Task: estimate the DFT-r2SCAN result for Hf2MnNi9 [P4/mmm].
Answer: EFG Vzz (Hf) 0.51 ×10²¹ V/m², quadrupole asymmetry parameter for hafnium 0.00, unsigned quadrupole coupling constant (QCC) of Hf 41.5 MHz, highest pure quadrupole resonance frequency of hafnium 8.90 MHz, EFG Vzz (Mn) -0.31 ×10²¹ V/m² and quadrupole asymmetry parameter for manganese 0.00

Task: estimate the DFT-PBEsol result for Mo2CrNbC2N2 [P-3m1] (ε_[11-20] = +1.5%, uniaxial).
Answer: average volume per atom 9.9 Å^3/atom

Q: What does DFT-r2SCAN give for LaWGe3 [P63/mmc]?
A: The absorptive part of the interband relative permittivity at 0.5 eV is 33, the absorptive part of the interband relative permittivity at 0.75 eV is 38, the absorptive part of the interband relative permittivity at 1 eV is 29, the absorptive part of the interband relative permittivity at 1.25 eV is 27, the absorptive part of the interband relative permittivity at 1.5 eV is 17 and the absorptive part of the interband relative permittivity at 2 eV is 18.

Task: estimate the DFT-r2SCAN result for Fe3Cr12S20 [P-1].
Answer: bulk modulus K 79 GPa